Simulation summary

trigonal In2Au2Sb [P-3m1, trigonal] by MACE-MPA-0 (machine-learned potential) -> lowest zone-centre optic mode frequency (negative when imaginary) 44.15 cm^-1
monoclinic ZrLi2RbCsSe4 [P2, monoclinic] by DFT-r2SCAN -> lowest zone-centre optic mode frequency (negative when imaginary) 24.47 cm^-1
hexagonal In2Cu3Ge [P6/mmm, hexagonal], in the Ni3In2Ge lattice by DFT-r2SCAN -> lowest zone-centre optic mode frequency (negative when imaginary) 66.91 cm^-1
tetragonal GaHf4P [I422, tetragonal] by SevenNet-0 (machine-learned potential) -> lowest zone-centre optic mode frequency (negative when imaginary) 68.30 cm^-1
monoclinic InCdTi10 [C2/m, monoclinic], -2% [100] uniaxial strain by DFT-r2SCAN -> lowest zone-centre optic mode frequency (negative when imaginary) 78.51 cm^-1
orthorhombic Ag3Ni5 [Cmmm, orthorhombic] by DFT-PBEsol -> lowest zone-centre optic mode frequency (negative when imaginary) 79.88 cm^-1
orthorhombic ordered Cd0.6Zn0.4Se0.4Te0.6 [Imm2, orthorhombic] by Stillinger-Weber (force field) -> lowest zone-centre optic mode frequency (negative when imaginary) 42.38 cm^-1
HfZrSnC [P63mc] by MACE-MPA-0 (machine-learned potential) -> lowest zone-centre optic mode frequency (negative when imaginary) 60.66 cm^-1
hexagonal IrNi2 [P-6m2, hexagonal] by DFT-PBEsol -> lowest zone-centre optic mode frequency (negative when imaginary) 58.74 cm^-1
MgHg2Te3 [Cmc21] by PET-OMAD-S (machine-learned potential) -> lowest zone-centre optic mode frequency (negative when imaginary) 15.60 cm^-1, average κL at room temperature 0.411 W/(m K), isotropic average of the lattice thermal conductivity tensor at room temperature in the absence of isotopic disorder 0.412 W/(m K)
Pb5ZnS6 [P-3m1] by DFT-PBEsol -> lowest zone-centre optic mode frequency (negative when imaginary) 18.76 cm^-1
tetragonal ordered CdSn0.5Ge0.5N2 [I-4, tetragonal], in the Zn2SnGeN4 lattice by DFT-r2SCAN -> lowest zone-centre optic mode frequency (negative when imaginary) 83.30 cm^-1
trigonal Ba2SeH2 [P-3m1, trigonal] by MACE-MPA-0 (machine-learned potential) -> lowest zone-centre optic mode frequency (negative when imaginary) 70.07 cm^-1
monoclinic InAgCaSe3 [Cm, monoclinic] by MACE-MPA-0 (machine-learned potential) -> lowest zone-centre optic mode frequency (negative when imaginary) 23.19 cm^-1
orthorhombic Cd3BeSe2Te2 [Pmm2, orthorhombic], in the BeHg3Se2Te2 lattice by DFT-PBEsol -> lowest zone-centre optic mode frequency (negative when imaginary) 30.41 cm^-1
In5GaN6 [C222] by DFT-PBEsol -> lowest zone-centre optic mode frequency (negative when imaginary) 103.7 cm^-1, average κL at room temperature 62.60 W/(m K), isotropic average of the lattice thermal conductivity tensor at room temperature in the absence of isotopic disorder 63.46 W/(m K)
tetragonal Al5NiPd4 [P4/mmm, tetragonal] by DFT-PBEsol -> lowest zone-centre optic mode frequency (negative when imaginary) 67.33 cm^-1
La2PtGa3 [Imm2] by DFT-r2SCAN -> lowest zone-centre optic mode frequency (negative when imaginary) 55.99 cm^-1
SC16 gallium arsenide by bond-order (force field) -> lowest zone-centre optic mode frequency (negative when imaginary) -77.28 cm^-1
trigonal Mn6N [P-31m, trigonal], (0001)-plane biaxial strain: +0.8% by SevenNet-l3i5 (machine-learned potential) -> lowest zone-centre optic mode frequency (negative when imaginary) 84.27 cm^-1
rhombohedral ordered GaP0.2As0.6Sb0.2 [R3m, rhombohedral], under uniaxial strain of +2.25% in the [11-20] direction, other dimensions fixed by DFT-r2SCAN -> lowest zone-centre optic mode frequency (negative when imaginary) 41.36 cm^-1
orthorhombic MgNa2Cl4 [Cmmm, orthorhombic] by r2SCAN+D3(BJ) -> lowest zone-centre optic mode frequency (negative when imaginary) 90.01 cm^-1, ⟨ε∞⟩ 2.428, long-wavelength refractive index n∞ averaged over polarisation directions 1.558 [expt.: MgNa2Cl4 (Pbam): refractive index = 1.6 (at 589 nm, greatest principal value)]
orthorhombic Pd2CaAsP3 [Imm2, orthorhombic], (001)-plane biaxial strain: +1.2% by BEEF-vdW -> lowest zone-centre optic mode frequency (negative when imaginary) 37.31 cm^-1
tetragonal Al2Mn2Ba [I4/mmm, tetragonal] by DFT-r2SCAN -> lowest zone-centre optic mode frequency (negative when imaginary) 87.66 cm^-1
cubic LiKGeCl6 [F-43m, cubic] by PET-OMat-S (machine-learned potential) -> lowest zone-centre optic mode frequency (negative when imaginary) -184.4 cm^-1
rhombohedral NiCoGe2Si2 [R-3m, rhombohedral] by SevenNet-0 (machine-learned potential) -> lowest zone-centre optic mode frequency (negative when imaginary) 68.20 cm^-1
monoclinic ScCdCuS3 [Cm, monoclinic], in the CuCdGaS3 lattice by DFT-r2SCAN -> lowest zone-centre optic mode frequency (negative when imaginary) 35.19 cm^-1
Rb2AlF6 [P-3m1] by SevenNet-l3i5 (machine-learned potential) -> lowest zone-centre optic mode frequency (negative when imaginary) 60.66 cm^-1
rhombohedral BeCd4S4Se [R3m, rhombohedral] by DFT-HSE06 -> lowest zone-centre optic mode frequency (negative when imaginary) 28.18 cm^-1
hexagonal SnNi3 [P63/mmc, hexagonal], -2.4% [1-100] uniaxial strain by DFT-PBEsol -> lowest zone-centre optic mode frequency (negative when imaginary) 104.0 cm^-1
orthorhombic Bi3AlGa2 [Pmm2, orthorhombic] by DFT-r2SCAN (remark: metallic, and in good metals electrons carry most of the heat; the lattice part leaves out scattering by electrons, so may be too high) -> lowest zone-centre optic mode frequency (negative when imaginary) 31.25 cm^-1, average κL at room temperature 17.91 W/(m K), isotropic average of the lattice thermal conductivity tensor at room temperature in the absence of isotopic disorder 17.99 W/(m K)
Mo3Ni2 [C2/m] by EAM (force field) -> lowest zone-centre optic mode frequency (negative when imaginary) 94.22 cm^-1